Computed values

Crystal  Symmetry  Functional  Result
Sr₂Ge₃Al  P6̄m2  DFT (PBEsol)  volume 24.7 Å³/atom
CaAu2  Imma  DFT (r2SCAN)  permittivity at 633 nm (ε1) -2.1; permittivity at 633 nm (ε2) 13
Ga₂Al₂AsSb₃  Cm  DFT (PBEsol)  volume 27.2 Å³/atom
α-LiGaO₂  R3̄m  DFT (r2SCAN)  rms displacement along one axis at 298 K (Li) 0.119 Å; rms displacement along one axis at 298 K (Ga) 0.061 Å; rms displacement along one axis at 298 K (O) 0.068 Å